DFT results

spinel mercury chromite by r2SCAN+U and HSE06 => electronic permittivity 5.10, ionic permittivity 7.18, refractive index 2.26, birefringence 0.000, reflectance below the gap 0.149, electronic polarisability 11.3 Å³ per formula unit
strontium borohydride (space group Pbcn) by DFT-r2SCAN => electronic permittivity 2.60, refractive index 1.61, birefringence 0.043, reflectance below the gap 0.055, electronic polarisability 9.24 Å³ per formula unit, highest polar longitudinal frequency 2450 cm-1
Ba₂Lu₂O₅ (space group P4/mmm) by DFT-r2SCAN (remark: has imaginary modes) => electronic permittivity 4.02, refractive index 2.00, birefringence 0.034, reflectance below the gap 0.112, electronic polarisability 18.5 Å³ per formula unit, highest polar longitudinal frequency 767 cm-1
Zr2TiSnO8 (space group P2) by DFT-r2SCAN => electronic permittivity 4.93, ionic permittivity 20.6, refractive index 2.22, birefringence 0.108, reflectance below the gap 0.144, electronic polarisability 19.1 Å³ per formula unit
CsMgAsO4·6H2O (space group F-43m) by DFT-r2SCAN (remark: has imaginary modes) => electronic permittivity 2.30, refractive index 1.52, birefringence 0.000, reflectance below the gap 0.042, electronic polarisability 19.0 Å³ per formula unit, highest polar longitudinal frequency 3288 cm-1
AlCr₂VO₆ (space group R3) by r2SCAN+U and HSE06 => electronic permittivity 4.76, ionic permittivity 7.20, refractive index 2.18, birefringence 0.014, reflectance below the gap 0.138, electronic polarisability 12.6 Å³ per formula unit
Ba₄Ga₆O₁₂S (space group I-43m) by DFT-r2SCAN => electronic permittivity 3.03, ionic permittivity 7.68, refractive index 1.74, birefringence 0.000, reflectance below the gap 0.073, electronic polarisability 44.3 Å³ per formula unit
Ca₂Bi₁₀O₁₇ (space group P1) by DFT-HSE06 => electronic permittivity 5.11, refractive index 2.26, birefringence 0.192, reflectance below the gap 0.150, electronic polarisability 66.8 Å³ per formula unit
LiIn(IO3)4 (space group P-1) by r2SCAN and r2SCAN+rVV10 => electronic permittivity 3.93, ionic permittivity 7.21, refractive index 1.98, birefringence 0.201, reflectance below the gap 0.109, electronic polarisability 31.3 Å³ per formula unit
Mg₂GaCr₃S₈ (space group R-3m) by DFT-HSE06 => electronic permittivity 6.44, refractive index 2.54, birefringence 0.072, reflectance below the gap 0.189, electronic polarisability 40.9 Å³ per formula unit
Rb3YF6 (space group Fm-3m) by DFT-HSE06 => electronic permittivity 1.91, refractive index 1.38, birefringence 0.000, reflectance below the gap 0.026, electronic polarisability 12.2 Å³ per formula unit
Li2ZnGeS4 (space group I-4) by DFT-HSE06 => electronic permittivity 4.44, lowest optical vibration at Γ 111 cm⁻¹, highest vibration at Γ, with the longitudinal shift 448 cm⁻¹
Sr₂CaWN₄ (space group Pmn2₁) by DFT-r2SCAN => electronic permittivity 4.63, ionic permittivity 5.49, refractive index 2.15, birefringence 0.037, reflectance below the gap 0.134, electronic polarisability 19.4 Å³ per formula unit